Computed values

LaAsTe(001) with a ZnSe(100) overlayer by r2SCAN+rVV10 -> work of separation 0.765 J m-2, minimum distance across the interface d<sub>min</sub> 2.61 Å, interface dipole (ID) 0.945 eV
SrCuAs(0001) with a Lu<sub>2</sub>Si<sub>2</sub>O<sub>7</sub>(010) overlayer by r2SCAN+rVV10 -> work of separation 1.46 J m-2, minimum distance across the interface d<sub>min</sub> 2.37 Å, interface dipole (ID) -0.41 eV
P63/mmc Ti2AlN(0001) on Pmc21 AlInN2(100) [wurtzite (11-20)] by r2SCAN+rVV10 (remark: this method failed a lab check: work of separation) -> work of separation 4.06 J m-2
Zn<sub>3</sub>Mo<sub>2</sub>O<sub>9</sub>(001) with an As<sub>2</sub>Te<sub>3</sub>(001) overlayer by r2SCAN+rVV10 -> work of separation 0.37 J m-2, minimum distance across the interface d<sub>min</sub> 2.49 Å, interface dipole (ID) -0.68 eV
Ti<sub>5</sub>Si<sub>3</sub>(10-11) with a Nb<sub>2</sub>B<sub>3</sub>(010) overlayer by r2SCAN+rVV10 -> work of separation 4.54 J m-2, minimum distance across the interface d<sub>min</sub> 2.47 Å, contact potential difference 0.674 eV
KBr(100) with a rhombohedral GeTe(11-20) overlayer by r2SCAN+rVV10 -> work of separation 0.21 J m-2, minimum distance across the interface d<sub>min</sub> 3.48 Å
Mg(10-10) with an YNi<sub>2</sub>(100) overlayer, lattice match 4 by r2SCAN+rVV10 -> work of separation 2.27 J m-2, minimum distance across the interface d<sub>min</sub> 2.51 Å, contact potential difference 0.395 eV
LaNi<sub>2</sub>(110) with an A15 W(100) overlayer, lattice match 3 by r2SCAN+rVV10 -> work of separation 3.99 J m-2, minimum distance across the interface d<sub>min</sub> 2.40 Å, contact potential difference 1.64 eV